Simulation summary

NaRuBi2O6 (P21/c, #14) was studied in DFT (r2SCAN) (remark: not the ground state), where its unit cell volume equals 269.4 Å³ and its number of formula units Z equals 2.
KCaLaCl6 (P-31c) was studied in r²SCAN+rVV10, where its unit cell volume equals 574.9 Å³ and its number of atoms in the cell equals 18.
Within DFT (PBEsol), Pd2SnP (Pnma, #62) is found to have a unit cell volume of 277.9 Å³, a number of formula units Z of 4 and a volume per atom of 17.37 Å³.
Within DFT (r2SCAN), WMo (P21/m, #11) is found to have a unit cell volume of 63.12 Å³ and a number of formula units Z of 2.
Within DFT-LDA, Ti2AlC MAX phase is found to have a unit cell volume of 106.4 Å³ and a number of atoms in the cell of 8.
PdF4 (Fdd2, #43) was studied in DFT (PBEsol), where its unit cell volume equals 510.3 Å³ and its number of atoms in the cell equals 40.
Mg2SiGeO6 (R3, #146) was studied in SevenNet-0 (machine-learned potential), where its unit cell volume (hexagonal axes) equals 287.6 Å³ and its number of formula units Z equals 3.
Na2Pd5SiI2Br2 (I4/mmm, #139) was studied in r²SCAN+rVV10, where its unit cell volume equals 546.2 Å³ and its number of formula units Z equals 2.
Within r²SCAN+SOC, Ga7PAs6 (I-4m2, #119) is found to have a unit cell volume (Z = 2) of 626.3 Å³ and a volume per atom of 22.37 Å³.
Within DFT (r2SCAN), Hf2SiO6 (C2/c, #15) is found to have a unit cell volume (Z = 4) of 422.6 Å³.
Within DFT (PBEsol), AgCd2GaSe4 (I-42m) is found to have a unit cell volume of 418.8 Å³ and a number of formula units Z of 2.
TlInCdGeSe4 (I222, #23) was studied in DFT (r2SCAN), where its unit cell volume (Z = 2) equals 441.2 Å³.
CdYPd5AsP (P4mm, #99) was studied in DFT (PBEsol), where its unit cell volume equals 146.6 Å³, its number of formula units Z equals 1 and its volume per atom equals 16.28 Å³.
Cu3V2O8 (P-1) was studied in DFT (PBEsol) (remark: doubtful: it relaxed to a cell whose proportions differ from the given one's by over 8%), where its unit cell volume equals 152.3 Å³, its number of formula units Z equals 1 and its volume per atom equals 11.72 Å³.
KDyS2 (R-3m, #166) was studied in DFT (r2SCAN), where its unit cell volume (hexagonal axes) equals 309.0 Å³ and its number of atoms in the cell equals 12.
ZnLaLuSiO6 (R3, #146) was studied in WC, where its unit cell volume (hexagonal axes, Z = 3) equals 326.1 Å³.